DFT results

[a learned potential (on structures that it relaxed and DFT didn't)] Sc6ReO12 (R-3), ion: O, by: vacancy, directions: 1: MLIP migration energy for vacancy-mediated O diffusion along the most favorable pathway = 1.09 eV